Task: estimate the r²SCAN result for YRu [P6_3/mmc, No. 194].
Answer: energy of formation -0.28 eV/atom

Q: What does r2SCAN+rVV10 give for C7H10Al3FNO12P3 [P-1]?
A: The energy above hull is 82 meV/atom, the cohesive energy is 5.30 eV/atom and the density is 2.13 g/cm³.

Q: What does r2SCAN with HSE06 band edges give for a Li_{Mg} center in MgCdSi2P4 [I-4, No. 82] (remark: further charges may be stable)?
A: The unpaired electrons (charge 0) is 1 and the unpaired electrons (charge -1) is 0.00.

Task: estimate the r²SCAN result for a Ge_{Al}-Cl_{O} pair in α-Al2O3 [R-3c, No. 167].
Answer: transition level above valence band (+2/0) 3.92 eV, transition level above valence band (0/-1) 6.18 eV and transition level above valence band (-1/-2) 6.84 eV